First-principles data

Crystal, Symmetry, Case, Theory, Remark, Formation energy [eV per atom]
Zn3ZrTi2N6, Cmc21, -, r²SCANh, -, -1.07
YbPuGe2O7, C2, -, r²SCAN+U, -, -2.73
MgHf5Pd6, Immm, -, r²SCAN, -, -0.63
Fe2Pd3CuAl6, Immm, -, r²SCAN, -, -0.56
BaCoTaO5, C2/c, -, HSE, -, -2.53
WRh2Al, P4/mmm, -, PET-MAD-S 1.6 (machine-learned potential), -, -0.60
CoC6O2N6H8, C2/m, -, r²SCAN+rVV10, -, -0.12
ordered InSe0.25S0.75, Pmn21, -, r²SCAN+rVV10, -, -0.55
C10H8ClN, Pca21, -, r²SCAN+rVV10, -, -0.04
Na4BaP2, R-3m, -, r²SCAN, -, -0.67
LaCdSbS, R-3m, -, r²SCAN, -, -1.38
InSb2Se4, C2/m, "C2/m ordered phase, 47% dissimilar pairs", optB88-vdW, doubtful: it includes the strain energy of another functional's geometry, -0.33
NiZrWN4, P4122, ISPIN = 1, r²SCAN, -, -0.61
Mg3WO6, R3, -, optB88-vdW, -, -2.88
MoSeBr, F-43m, -, r²SCAN, -, -0.75
Tl3PaF8, Pm-3m, -, r²SCAN, -, -3.05
Cd2Hg3Se5, R3m, -, r²SCAN, -, -0.44
Ca3MgAg8, R3m, -, r²SCAN, -, -0.22
CaSiPAs, I212121, -, PET-MAD-S 1.6 (machine-learned potential), -, -0.74
YReFe4, F-43m, -, BEEF-vdW, -, 0.14
Hf2TaC3, Pnma, -, r²SCAN, -, -0.98
TiCu3Zn4, P4/mmm, -, r²SCAN, -, -0.11
Zr2BSe, R-3m, -, r²SCAN, -, -1.20
MgSc2S3, Immm, -, r²SCAN+rVV10, -, -1.94